Q: What does r2SCAN meta-GGA give for Zr2ZnP (space group P2_1/m, #11)?
A: The incompressibility is 138 GPa.

Q: What does HSE06 hybrid DFT give for half-Heusler LiCaP (space group F-43m, #216)?
A: The computed band gap Eg is 2.62 eV.

Task: estimate the DFT-LDA result for TiZnGa (space group P6_3/mmc, #194).
Answer: near-Fermi-level density of states (DOS, window half-width ≈ 0.4 eV) 0.454 states/eV per atom

Task: estimate the r2SCAN meta-GGA result for Y6SbAs2P3 (space group C2/m).
Answer: centre of gravity of the occupied As 4s states with respect to the Fermi energy -10.29 eV, 4p-projected electron count per As site in the occupied bands 4.0, centre of gravity of the occupied As 4p states with respect to the Fermi energy -2.17 eV, 3p-projected electron count per P site in the occupied bands 4.0 and centre of gravity of the occupied P 3p states with respect to the Fermi energy -2.44 eV

Q: What does r2SCAN meta-GGA give for TaNi3 (space group P2_1/m, #11)?
A: The first-neighbor distance r(Ni–Ni) is 2.51 Å and the minimum Ta–Ni interatomic distance is 2.54 Å.

Task: estimate the r2SCAN meta-GGA result for V2FePt (space group P4/mmm).
Answer: bare plasma frequency ωpl 5.17 eV, RMS Fermi velocity 4.17 ×10⁵ m/s, bulk resistivity × electron mean free path 8.15 ×10⁻¹⁶ Ω m², ωp,min 4.52 eV, plasma frequency along the direction where it is highest 6.27 eV and ρλ product along the best axis 5.79 ×10⁻¹⁶ Ω m²

Task: estimate the r2SCAN meta-GGA result for BaIrGe (space group P213).
Answer: average volume per atom 25.7 Å3/atom

Q: What does r2SCAN shifted to the HSE06 gap give for AgPbSeF (space group P4/nmm)?
A: The ordinary refractive index at 589 nm is 3.63 and the refractive index for 589 nm light polarised parallel to the c-axis is 2.94.

Q: What does PBE0 give for Cs2Pb3Po(CO3)2F2 (space group R3m)?
A: The computed lowest direct bandgap is 3.09 eV and the mass density is 5.76 g/cm³.

Q: What does r2SCAN meta-GGA give for Mg3Pd (space group P6_3/mmc, #194)?
A: The ⟨V_Bader⟩(Mg) is 8.1 Å³ and the ⟨V_Bader⟩(Pd) is 53.3 Å³.

Q: What does HSE06 hybrid DFT give for a substitutional Hg impurity at the Ag site in ScAgSe2 (space group P-3m1, #164) (1/9 substitution)?
A: The computed maximum gap around the Fermi energy is 0.473 eV and the computed highest occupied to lowest unoccupied eigenvalue gap is 0.000 eV.

Q: What does HSE06 hybrid DFT give for ordered Sn0.125Ge0.625Si0.25 (space group I-4, #82) (remark: doubtful: it includes the strain energy of another functional's geometry)?
A: The ΔHf is 0.04 eV atom⁻¹.

Q: What does r2SCAN+rVV10 give for SiAs (space group C2/m) (no spin)?
A: The mass density is 3.66 g/cm³ and the atomisation energy per atom is 4.03 eV atom⁻¹.

Task: estimate the r2SCAN meta-GGA result for Sc5HfZr2 (space group Pbam).
Answer: DOS at the Fermi level 1.34 per eV per atom

Q: What does HSE06 hybrid DFT give for TlRhMo2O8 (space group P-3m1, #164)?
A: The computed lowest direct bandgap is 3.56 eV, the computed band gap including spin-orbit coupling is 3.44 eV and the computed smallest direct gap including spin–orbit coupling (SOC) is 3.55 eV.

Task: estimate the r2SCAN+rVV10 result for Cs2Hg2GeI4 (space group I4/mmm, #139).
Answer: 5p-projected electron count per Cs site in the occupied bands 6.0, DOS-weighted average of E − E_VBM over occupied Cs 5p states -8.31 eV, 5d-projected electron count per Hg site in the occupied bands 10, DOS-weighted average of E − E_VBM over occupied Hg 5d states -6.14 eV, 4s-projected electron count per Ge site in the occupied bands 1.9 and DOS-weighted average of E − E_VBM over occupied Ge 4s states -7.25 eV

Task: estimate the r2SCAN+U result for AgCd2CoF8 (space group Cmmm, #65).
Answer: Vzz at the Ag nucleus 11.1 ×10²¹ V/m², electric field gradient asymmetry η at the silver nucleus 0.12, Vzz at the Cd nucleus 4.95 ×10²¹ V/m², electric field gradient asymmetry η at the cadmium nucleus 0.12, Vzz at the Co nucleus -11.3 ×10²¹ V/m² and electric field gradient asymmetry η at the cobalt nucleus 0.94

Q: What does r2SCAN+U give for V2SiO4 (space group Fd-3m, #227)?
A: The frequency of the highest phonon mode is 944 cm^-1, the highest zone-center longitudinal optical phonon frequency is 933 cm^-1, the arithmetic mean of the phonon frequencies is 450 cm^-1, the Debye temp. (from avg. phonon frequency) is 863 K, the widest phononic band gap is 226 cm^-1 and the vibrational energy at 0 K is 83.7 meV per atom.

Q: What does r2SCAN meta-GGA give for Nb3Co6Si2 (space group Im-3m)?
A: The 4d-projected electron count per Nb site in the occupied bands is 4.3, the centre of gravity of the occupied Nb 4d states with respect to the Fermi energy is -2.67 eV, the 3d-projected electron count per Co site in the occupied bands is 7.9, the centre of gravity of the occupied Co 3d states with respect to the Fermi energy is -2.39 eV, the 3p-projected electron count per Si site in the occupied bands is 3.0 and the centre of gravity of the occupied Si 3p states with respect to the Fermi energy is -4.48 eV.

Task: estimate the HSE06 hybrid DFT result for zinc-blende cobalt mononitride (-4.5% [110] uniaxial strain, lateral dimensions fixed).
Answer: lowest optical-branch frequency at the BZ center (negative for an imaginary mode) 705.8 cm^-1

Q: What does HSE06 hybrid DFT give for SrAg2FeF8 (space group P2/m, #10)?
A: The computed lowest direct bandgap is 0.86 eV.

Task: estimate the r2SCAN+rVV10 result for Ag2HgGeTe3Se (space group Cm, #8).
Answer: distance to the convex hull 27 meV per atom, atomisation energy per atom 2.79 eV atom⁻¹, mass density 6.60 g/cm³ and heat of formation with spin-orbit effects included -0.116 eV atom⁻¹

Q: What does r2SCAN meta-GGA give for NaSnAs (space group P6_3mc, #186)?
A: The magnetization M is 0.00 μ_B/atom.

Q: What does HSE06 hybrid DFT give for Ca2Mg2CuP3 (space group P6_3/mmc, #194)?
A: The computed lowest direct bandgap is 2.27 eV and the computed band gap including spin-orbit coupling is 1.12 eV.